crystal; space group; method; result
Ta2CN; #156; DFT (r2SCAN); "volume of the unit cell 53.89 Å³; number of formula units Z 1"
KVHBP2O9; P-1; r²SCAN+U; conventional cell volume (Z = 2) 344.1 Å³
intermetallic CoAgAl3; #156; DFT (PBE); "cell volume V 78.03 Å³; number of formula units Z 1; volume per atom 15.61 Å³"
LiLa2O3H; #71; SevenNet-l3i5 (machine-learned potential); "volume of the unit cell 175.5 Å³; number of atoms in the cell 14"
YNbN2O; #26; hybrid DFT (HSE06); "volume of the conventional unit cell 129.1 Å³; number of atoms in the cell 10"
cesium mercury fluoride Cs2HgF4; #139; DFT-LDA; "unit cell volume (14 atoms) 285.4 Å³; volume per atom 20.39 Å³"
lanthanum cobalt oxide; #74; PET-OMat-S (machine-learned potential); "cell volume 230.7 Å³; number of atoms in the cell 20"
Heusler ZrAu2In; #225; WC; "volume of the unit cell 304.7 Å³; number of atoms in the cell 16; volume per atom 19.04 Å³"